Calculated properties

When Pt3Ti2 (Cmcm) is calculated with DFT-PBEsol, the volume of the conventional unit cell is 305.2 Å³ and the number of formula units Z is 4.
When Al2Pd (Fm-3m) is calculated with WC, the volume of the conventional unit cell (12 atoms) is 205.9 Å³ and the volume per atom is 17.16 Å³.
When ZrCuAl (Imma) is calculated with DFT (r2SCAN), the volume of the conventional unit cell (12 atoms) is 194.9 Å³.
We ran DFT (r2SCAN) on NiOs2Ta (Cmcm) and found that its volume of the conventional unit cell is 223.8 Å³ and its number of formula units Z is 4.
When C2CaN2Pt (Amm2) is calculated with DFT (r2SCAN), the volume of the conventional unit cell (Z = 2) is 215.6 Å³.
We ran hybrid DFT (HSE06) on AlBa2Cd2GaZn4 (Amm2) and found that its volume of the conventional unit cell is 487.3 Å³ and its number of formula units Z is 2.
When CdI2-type silicon(IV) sulfide is calculated with r2SCAN+D3(BJ), the volume of the conventional unit cell (Z = 1) is 54.12 Å³.
We ran DFT (r2SCAN) on AuLi6Zn (Pm-3) and found that its volume of the conventional unit cell is 128.2 Å³ and its number of formula units Z is 1.
We ran DFT (r2SCAN) on LaNpO2Cl2 (P4mm) and found that its volume of the conventional unit cell (6 atoms) is 114.2 Å³.
We ran DFT (r2SCAN) on Ga2O6Sr3 (I4/mmm) and found that its volume of the conventional unit cell is 299.0 Å³ and its number of formula units Z is 2.
We ran DFT-PBEsol on Mn3Sn (P63/mmc) and found that its volume of the conventional unit cell (Z = 2) is 106.0 Å³.
When AuHf3 (P4/mmm) is calculated with DFT-PBEsol, the volume of the conventional unit cell is 80.11 Å³, the number of formula units Z is 1 and the volume per atom is 20.03 Å³.